At the HSE06 + spin-orbit coupling level, YSc₂N₃ in P3̄m1 shows an intrinsic S at 600 K of -286 μV K⁻¹ and an intrinsic S at 900 K of -196 μV K⁻¹.
According to HSE06 + spin-orbit coupling, ScAl₂CON in R3̄m has an undoped thermopower at 600 K with ∇T along a of -54 μV K⁻¹ and an undoped thermopower at 900 K with ∇T along a of -8 μV K⁻¹.
At the r2SCAN + spin-orbit coupling level, Ag2HgGeTeS3 in Cm (remark: The undoped crystal's own electrons and holes change the coefficient by 10 μV/K or more up to 10¹⁸ per cm³ at 300 K, up to 10¹⁹ at 600 K and up to 10²⁰ at 900 K, and the second set's often at heavier doping and lower temperature too. Those values, of which some even have their sign reversed, hang on the gap, and on giving electrons and holes the same relaxation time. r2SCAN usually makes a gap too narrow. HSE06 gives these bands a gap of 0.80 eV) shows an intrinsic S at room temperature of -287 μV K⁻¹, an intrinsic S at 600 K of -136 μV K⁻¹ and an intrinsic S at 900 K of -100 μV K⁻¹.
At the HSE06 + spin-orbit coupling level, Sr₆N₂Te₃ in I4/mmm shows an intrinsic S at 900 K of -373 μV K⁻¹.
At the HSE06 + spin-orbit coupling level, Ca2ZnN2 in I4/mmm shows an undoped thermopower at 900 K with ∇T along a of 7 μV K⁻¹ and an intrinsic c-axis thermopower at 900 K of 718 μV K⁻¹.
At the r2SCAN + spin-orbit coupling level, C₆H₄N₁₀S₂Zn in C2/c (remark: The undoped crystal's own electrons and holes change the coefficient by 10 μV/K or more up to 10¹⁸ per cm³ at 900 K, and the second set's often at heavier doping and lower temperature too. Those values hang on the gap, and on giving electrons and holes the same relaxation time. r2SCAN usually makes a gap too narrow. HSE06 gives these bands a gap of 2.39 eV; The holes are so heavy that they may hop rather than move in bands, which the calculation assumes) shows an undoped thermopower at 900 K with ∇T along the direction of best electrical conduction of 107 μV K⁻¹ and a Seebeck coefficient S of the undoped material at 900 K along the axis of second-highest conductivity of -565 μV K⁻¹.
At the r2SCAN + spin-orbit coupling level, NiRhP in P4/nmm (remark: The undoped crystal's own electrons and holes change the coefficient by 10 μV/K or more up to 10²¹ per cm³ at 300 K, up to 10²¹ at 600 K and up to 10²¹ at 900 K, and the second set's often at heavier doping and lower temperature too. Those values, of which some even have their sign reversed, hang on the overlap, and on giving electrons and holes the same relaxation time. r2SCAN can close a real gap) shows an undoped thermopower at room temperature with ∇T along a of -7 μV K⁻¹, an undoped thermopower at 600 K with ∇T along a of -14 μV K⁻¹, an undoped thermopower at 900 K with ∇T along a of -18 μV K⁻¹, an intrinsic c-axis thermopower at room temperature of -3 μV K⁻¹, an intrinsic c-axis thermopower at 600 K of -6 μV K⁻¹ and an intrinsic c-axis thermopower at 900 K of -9 μV K⁻¹.
According to HSE06 + spin-orbit coupling, Cu₂HgSiSe₂S₂ in C2 has an undoped thermopower at 600 K with ∇T along the direction of best electrical conduction of -352 μV K⁻¹, an undoped thermopower at 900 K with ∇T along the direction of best electrical conduction of -356 μV K⁻¹, a Seebeck coefficient S of the undoped material at 600 K along the axis of second-highest conductivity of -606 μV K⁻¹, a Seebeck coefficient S of the undoped material at 900 K along the axis of second-highest conductivity of -411 μV K⁻¹, an undoped Seebeck coefficient along the third-best conducting direction at 600 K of -793 μV K⁻¹ and an undoped Seebeck coefficient along the third-best conducting direction at 900 K of -433 μV K⁻¹.
According to r2SCAN + spin-orbit coupling, CdAlAsSe in R3m has an undoped thermopower at 900 K with ∇T along a of -525 μV K⁻¹ and an intrinsic c-axis thermopower at 900 K of -773 μV K⁻¹.
According to r2SCAN + spin-orbit coupling, Na₂ZnGe in Cmcm (remark: The undoped crystal's own electrons and holes change the coefficient by 10 μV/K or more up to 10²⁰ per cm³ at 300 K, up to 10²⁰ at 600 K and up to 10²⁰ at 900 K, and the second set's often at heavier doping and lower temperature too. Those values, of which some even have their sign reversed, hang on the overlap, and on giving electrons and holes the same relaxation time. r2SCAN can close a real gap. HSE06 gives these bands no gap) has an intrinsic S at room temperature of -35 μV K⁻¹, an intrinsic S at 600 K of -48 μV K⁻¹ and an intrinsic S at 900 K of -52 μV K⁻¹.
At the r2SCAN + spin-orbit coupling level, CdSnGeAsP in P1 (remark: The undoped crystal's own electrons and holes change the coefficient by 10 μV/K or more up to 10²⁰ per cm³ at 300 K, up to 10²⁰ at 600 K and up to 10²⁰ at 900 K, and the second set's often at heavier doping and lower temperature too. Those values, of which some even have their sign reversed, hang on the overlap, and on giving electrons and holes the same relaxation time. r2SCAN can close a real gap. HSE06 gives these bands a gap of 0.04 eV) shows an intrinsic S at room temperature of -23 μV K⁻¹, an intrinsic S at 600 K of -38 μV K⁻¹ and an intrinsic S at 900 K of -36 μV K⁻¹.
At the r2SCAN + spin-orbit coupling level, ScSbSe₃ in P2₁/m (remark: The undoped crystal's own electrons and holes change the coefficient by 10 μV/K or more up to 10¹⁸ per cm³ at 900 K, and the second set's often at heavier doping and lower temperature too. Those values hang on the gap, and on giving electrons and holes the same relaxation time. r2SCAN usually makes a gap too narrow. HSE06 gives these bands a gap of 1.08 eV) shows an undoped thermopower at 600 K with ∇T along the direction of best electrical conduction of -342 μV K⁻¹, an undoped thermopower at 900 K with ∇T along the direction of best electrical conduction of -195 μV K⁻¹, a Seebeck coefficient S of the undoped material at 600 K along the axis of second-highest conductivity of 381 μV K⁻¹, a Seebeck coefficient S of the undoped material at 900 K along the axis of second-highest conductivity of 295 μV K⁻¹, an undoped Seebeck coefficient along the third-best conducting direction at 600 K of 672 μV K⁻¹ and an undoped Seebeck coefficient along the third-best conducting direction at 900 K of 463 μV K⁻¹.
According to HSE06 + spin-orbit coupling, PbCl2-type ThS₂ in Pnma has an undoped thermopower at 900 K with ∇T along a of -228 μV K⁻¹ and an intrinsic c-axis thermopower at 900 K of -205 μV K⁻¹.
At the r2SCAN + spin-orbit coupling level, AgCuO₂ in C2/m (remark: The undoped crystal's own electrons and holes change the coefficient by 10 μV/K or more up to 10²⁰ per cm³ at 300 K, up to 10²¹ at 600 K and up to 10²¹ at 900 K, and the second set's often at heavier doping and lower temperature too. Those values, of which some even have their sign reversed, hang on the overlap, and on giving electrons and holes the same relaxation time. r2SCAN can close a real gap. HSE06 gives these bands a gap of 0.83 eV) shows an undoped thermopower at room temperature with ∇T along the direction of best electrical conduction of 20 μV K⁻¹, an undoped thermopower at 600 K with ∇T along the direction of best electrical conduction of 27 μV K⁻¹, an undoped thermopower at 900 K with ∇T along the direction of best electrical conduction of 25 μV K⁻¹, a Seebeck coefficient S of the undoped material at room temperature along the axis of second-highest conductivity of -135 μV K⁻¹, a Seebeck coefficient S of the undoped material at 600 K along the axis of second-highest conductivity of -141 μV K⁻¹ and a Seebeck coefficient S of the undoped material at 900 K along the axis of second-highest conductivity of -138 μV K⁻¹.
According to r2SCAN + spin-orbit coupling, ordered In₀.₇₅Al₀.₂₅N in Cm (remark: The undoped crystal's own electrons and holes change the coefficient by 10 μV/K or more up to 10¹⁹ per cm³ at 900 K, and the second set's often at heavier doping and lower temperature too. Those values, of which some even have their sign reversed, hang on the gap, and on giving electrons and holes the same relaxation time. r2SCAN usually makes a gap too narrow. HSE06 gives these bands a gap of 1.42 eV) has an undoped thermopower at 600 K with ∇T along the direction of best electrical conduction of -433 μV K⁻¹, an undoped thermopower at 900 K with ∇T along the direction of best electrical conduction of -300 μV K⁻¹, a Seebeck coefficient S of the undoped material at 600 K along the axis of second-highest conductivity of -584 μV K⁻¹, a Seebeck coefficient S of the undoped material at 900 K along the axis of second-highest conductivity of -387 μV K⁻¹, an undoped Seebeck coefficient along the third-best conducting direction at 600 K of -529 μV K⁻¹ and an undoped Seebeck coefficient along the third-best conducting direction at 900 K of -337 μV K⁻¹.
At the HSE06 + spin-orbit coupling level, AsP₃ in Cm shows an undoped Seebeck coefficient along the third-best conducting direction at room temperature of -954 μV K⁻¹, an undoped Seebeck coefficient along the third-best conducting direction at 600 K of -558 μV K⁻¹ and an undoped Seebeck coefficient along the third-best conducting direction at 900 K of -418 μV K⁻¹.
At the HSE06 + spin-orbit coupling level, SrPo in Fm3̄m shows an intrinsic S at 900 K of -121 μV K⁻¹.
According to r2SCAN + spin-orbit coupling, Cu₃POSe₃ in Cm (remark: The undoped crystal's own electrons and holes change the coefficient by 10 μV/K or more up to 10¹⁸ per cm³ at 600 K and up to 10¹⁹ at 900 K, and the second set's often at heavier doping and lower temperature too. Those values, of which some even have their sign reversed, hang on the gap, and on giving electrons and holes the same relaxation time. r2SCAN usually makes a gap too narrow. HSE06 gives these bands a gap of 1.28 eV) has an undoped thermopower at room temperature with ∇T along the direction of best electrical conduction of -362 μV K⁻¹, an undoped thermopower at 600 K with ∇T along the direction of best electrical conduction of -213 μV K⁻¹, an undoped thermopower at 900 K with ∇T along the direction of best electrical conduction of -169 μV K⁻¹, a Seebeck coefficient S of the undoped material at room temperature along the axis of second-highest conductivity of -574 μV K⁻¹, a Seebeck coefficient S of the undoped material at 600 K along the axis of second-highest conductivity of -380 μV K⁻¹ and a Seebeck coefficient S of the undoped material at 900 K along the axis of second-highest conductivity of -295 μV K⁻¹.
According to HSE06 + spin-orbit coupling, BaIn₂ in Imma has an intrinsic c-axis thermopower at room temperature of 15 μV K⁻¹, an intrinsic c-axis thermopower at 600 K of 25 μV K⁻¹ and an intrinsic c-axis thermopower at 900 K of 30 μV K⁻¹.
According to r2SCAN + spin-orbit coupling, ordered CdSe₀.₂₅S₀.₇₅ in R3m has an undoped thermopower at 600 K with ∇T along a of -569 μV K⁻¹, an undoped thermopower at 900 K with ∇T along a of -408 μV K⁻¹, an intrinsic c-axis thermopower at 600 K of -1012 μV K⁻¹ and an intrinsic c-axis thermopower at 900 K of -698 μV K⁻¹.
At the HSE06 + spin-orbit coupling level, SrZrSe3 in Pnma shows an intrinsic S at 600 K of 51 μV K⁻¹ and an intrinsic S at 900 K of 15 μV K⁻¹.
At the r2SCAN + spin-orbit coupling level, ScSb₃S₆ in P2₁/m (remark: The undoped crystal's own electrons and holes change the coefficient by 10 μV/K or more up to 10¹⁸ per cm³ at 900 K, and the second set's often at heavier doping and lower temperature too. Those values hang on the gap, and on giving electrons and holes the same relaxation time. r2SCAN usually makes a gap too narrow. HSE06 gives these bands a gap of 1.38 eV) shows an undoped thermopower at 600 K with ∇T along the direction of best electrical conduction of -489 μV K⁻¹, an undoped thermopower at 900 K with ∇T along the direction of best electrical conduction of 90 μV K⁻¹, a Seebeck coefficient S of the undoped material at 600 K along the axis of second-highest conductivity of 64 μV K⁻¹, a Seebeck coefficient S of the undoped material at 900 K along the axis of second-highest conductivity of -394 μV K⁻¹, an undoped Seebeck coefficient along the third-best conducting direction at 600 K of 307 μV K⁻¹ and an undoped Seebeck coefficient along the third-best conducting direction at 900 K of 264 μV K⁻¹.
At the r2SCAN + spin-orbit coupling level, HfZr2Pd4Sb4 in I-42m (remark: The undoped crystal's own electrons and holes change the coefficient by 10 μV/K or more up to 10¹⁸ per cm³ at 600 K and up to 10¹⁹ at 900 K, and the second set's often at heavier doping and lower temperature too. Those values hang on the gap, and on giving electrons and holes the same relaxation time. HSE06 gives these bands a gap of 0.77 eV) shows an undoped thermopower at 600 K with ∇T along a of 7 μV K⁻¹, an undoped thermopower at 900 K with ∇T along a of 6 μV K⁻¹, an intrinsic c-axis thermopower at 600 K of -200 μV K⁻¹ and an intrinsic c-axis thermopower at 900 K of -182 μV K⁻¹.
At the r2SCAN + spin-orbit coupling level, 3R-MoSeS in R3m (remark: The undoped crystal's own electrons and holes change the coefficient by 10 μV/K or more up to 10¹⁸ per cm³ at 900 K, and the second set's often at heavier doping and lower temperature too. Those values hang on the gap, and on giving electrons and holes the same relaxation time. r2SCAN usually makes a gap too narrow. HSE06 gives these bands a gap of 1.33 eV) shows an undoped thermopower at 600 K with ∇T along a of -72 μV K⁻¹, an undoped thermopower at 900 K with ∇T along a of -32 μV K⁻¹, an intrinsic c-axis thermopower at 600 K of -188 μV K⁻¹ and an intrinsic c-axis thermopower at 900 K of -124 μV K⁻¹.
According to r2SCAN + spin-orbit coupling, AgAuTeSe₃ in P2₁/m (remark: The undoped crystal's own electrons and holes change the coefficient by 10 μV/K or more up to 10¹⁹ per cm³ at 300 K, up to 10²⁰ at 600 K and up to 10²⁰ at 900 K, and the second set's often at heavier doping and lower temperature too. Those values hang on the overlap, and on giving electrons and holes the same relaxation time. r2SCAN can close a real gap. HSE06 gives these bands a gap of 0.28 eV) has an intrinsic S at room temperature of 16 μV K⁻¹, an intrinsic S at 600 K of 12 μV K⁻¹ and an intrinsic S at 900 K of 5 μV K⁻¹.
According to HSE06 + spin-orbit coupling, GaSe₂ in P1̄ has an undoped thermopower at 900 K with ∇T along the direction of best electrical conduction of -624 μV K⁻¹, a Seebeck coefficient S of the undoped material at 900 K along the axis of second-highest conductivity of -612 μV K⁻¹ and an undoped Seebeck coefficient along the third-best conducting direction at 900 K of -420 μV K⁻¹.
At the HSE06 + spin-orbit coupling level, LuAl₃C₃ in P6₃/mmc shows an undoped thermopower at 600 K with ∇T along a of -512 μV K⁻¹, an undoped thermopower at 900 K with ∇T along a of -381 μV K⁻¹, an intrinsic c-axis thermopower at 600 K of 429 μV K⁻¹ and an intrinsic c-axis thermopower at 900 K of 293 μV K⁻¹.
According to HSE06 + spin-orbit coupling, rutile PtO2 in P42/mnm has an undoped thermopower at 600 K with ∇T along a of -402 μV K⁻¹, an undoped thermopower at 900 K with ∇T along a of -302 μV K⁻¹, an intrinsic c-axis thermopower at 600 K of -341 μV K⁻¹ and an intrinsic c-axis thermopower at 900 K of -252 μV K⁻¹.
According to r2SCAN + spin-orbit coupling, Ba2SrCa3Te6 in C2/m has an undoped thermopower at 900 K with ∇T along the direction of best electrical conduction of -283 μV K⁻¹, a Seebeck coefficient S of the undoped material at 900 K along the axis of second-highest conductivity of -284 μV K⁻¹ and an undoped Seebeck coefficient along the third-best conducting direction at 900 K of -221 μV K⁻¹.
According to HSE06 + spin-orbit coupling, Ba₄YCuW₂O₁₂ in P4/mmm has an undoped thermopower at 900 K with ∇T along a of -441 μV K⁻¹ and an intrinsic c-axis thermopower at 900 K of 1006 μV K⁻¹.
At the r2SCAN + spin-orbit coupling level, BiTe₂ in C2/m (remark: The undoped crystal's own electrons and holes change the coefficient by 10 μV/K or more up to 10¹⁹ per cm³ at 300 K, up to 10¹⁹ at 600 K and up to 10²⁰ at 900 K, and the second set's often at heavier doping and lower temperature too. Those values hang on the gap, and on giving electrons and holes the same relaxation time. r2SCAN usually makes a gap too narrow. HSE06 gives these bands a gap of 0.15 eV) shows an undoped thermopower at room temperature with ∇T along the direction of best electrical conduction of -70 μV K⁻¹, an undoped thermopower at 600 K with ∇T along the direction of best electrical conduction of -50 μV K⁻¹, an undoped thermopower at 900 K with ∇T along the direction of best electrical conduction of -21 μV K⁻¹, a Seebeck coefficient S of the undoped material at room temperature along the axis of second-highest conductivity of 100 μV K⁻¹, a Seebeck coefficient S of the undoped material at 600 K along the axis of second-highest conductivity of 82 μV K⁻¹ and a Seebeck coefficient S of the undoped material at 900 K along the axis of second-highest conductivity of 85 μV K⁻¹.
According to HSE06 + spin-orbit coupling, ordered SnTe₀.₂₅S₀.₇₅ in Pm has an undoped thermopower at 600 K with ∇T along the direction of best electrical conduction of 488 μV K⁻¹, an undoped thermopower at 900 K with ∇T along the direction of best electrical conduction of 333 μV K⁻¹, a Seebeck coefficient S of the undoped material at 600 K along the axis of second-highest conductivity of -195 μV K⁻¹, a Seebeck coefficient S of the undoped material at 900 K along the axis of second-highest conductivity of -133 μV K⁻¹, an undoped Seebeck coefficient along the third-best conducting direction at 600 K of -708 μV K⁻¹ and an undoped Seebeck coefficient along the third-best conducting direction at 900 K of -588 μV K⁻¹.